Within HSE06+SOC, n-type carriers in Na3MoO3F3 (R3) is found to have a thermoelectric power at 900 K and a carrier density of 1e+18 cm⁻³ of -765 uV/K, a thermoelectric power at 900 K and a carrier density of 1e+19 cm⁻³ of -567 uV/K, a thermoelectric power at 900 K and a carrier density of 1e+20 cm⁻³ of -369 uV/K and a thermoelectric power at 900 K and a carrier density of 1e+21 cm⁻³ of -174 uV/K.
MgNiSi(100) surface (P4/nmm) (3.8 Å film) was studied in DFT-LDA, where its calculated bandgap energy equals 0.0 eV.
Within r2SCAN meta-GGA, CaMgPd2Al2 (P-3m1) is found to have a luminous transmittance T_lum for a 10 nm thin film of 42 %, a width of the energy range where the principal components of Re ε differ in sign of 0.25 eV and a ⟨ε2^inter⟩ (800–2500 nm) of 18.
scandium niobate (Cmcm) was studied in DFT (PBEsol), where its ΔHf equals -3.1 eV per atom.
The Bi_i defect in bismuth oxide (P21/c) (in the growth that favours it most) was studied in r2SCAN with HSE06 band edges (remark: further charges may be stable), where its E_form (EF at midgap) equals 2.60 eV.
Within r2SCAN+rVV10, ScSnTe3 (P21/m) is found to have a mass per unit volume of 5.73 g cm⁻³, a ΔE vs. competing phases of 49 meV/atom, an atomization energy per atom of 3.83 eV per atom and a DOS(EF) of 0.36 per eV per atom.
Within SevenNet-l3i5+D3(BJ) (machine-learned potential), ordered Cs0.5Rb0.5Li2Sb (Pmm2) (remark: doubtful: it relaxed to a cell whose proportions differ from the given one's by over 8%) is found to have a volume of 29 Å³ per atom.
KCe2Se4 (Imma) was studied in r2SCAN+rVV10, where its occupied Se 4p band center relative to the Fermi level equals -2.05 eV.